First-principles data

DFT (r2SCAN) run on NbCr4Sn in F-43m finished: 450 nm reflectance = 56 %, 550 nm reflectance = 65 %, 633 nm reflectance = 59 %, 650 nm reflectance = 60 %
DFT (r2SCAN) run on NiRh4 in Immm finished: 450 nm reflectance = 76 %, 550 nm reflectance = 80 %, 633 nm reflectance = 81 %, 650 nm reflectance = 81 %
DFT (r2SCAN) run on LaMgSn in P6_3/mmc finished: 450 nm reflectance = 50 %, 550 nm reflectance = 42 %, 633 nm reflectance = 46 %, 650 nm reflectance = 47 %
r2SCAN+rVV10 run on AcHI in R-3m finished: 450 nm reflectance = 10 %, 550 nm reflectance = 40 %, 633 nm reflectance = 40 %, 650 nm reflectance = 37 %